According to DFT-r2SCAN, YScNi10 (Pmmm) has a field gradient Vzz (Y) of 6.72 ×10²¹ V/m², a field gradient's asymmetry (Y) of 0.07, a field gradient Vzz (Sc) of 3.99 ×10²¹ V/m², a field gradient's asymmetry (Sc) of 0.03, a quadrupole coupling size (Sc) of 21.3 MHz and a highest NQR line (Sc) of 4.55 MHz.